Simulation summary

PET-OMat-S (machine-learned potential) gives ZnCdNi4O8 (space group F-43m) a cell volume of 615.0 Å³ and a number of formula units Z of 4.
r²SCAN0 gives Li2MoO4 (space group R-3) a cell volume (hexagonal axes) of 1663 Å³ and a number of atoms in the cell of 126.
DFT (r2SCAN) gives Y3Sc2Ga3O12 (space group P31m) a volume of the unit cell (Z = 3) of 731.4 Å³ and a volume per atom of 12.19 Å³.
SevenNet-l3i5 (machine-learned potential) predicts that Ca2TiZrO6 (space group P4/mmm) has a unit-cell volume of 130.9 Å³, a number of formula units Z of 1 and a volume per atom of 13.09 Å³.
AM05 predicts that CeSn3 (space group Pm-3m) has a unit cell volume of 99.60 Å³ and a number of formula units Z of 1.
vdW-DF2 predicts that Mg2CdZn3O6 (space group R3) has a volume of the unit cell (hexagonal axes) of 491.6 Å³ and a number of formula units Z of 3.
hybrid DFT (HSE06) predicts that SrB2S4 (space group P21/c) has a unit cell volume (28 atoms) of 532.8 Å³.
GAM gives Ta5Mn4Ni (space group P4/mmm) a unit cell volume (Z = 1) of 143.0 Å³.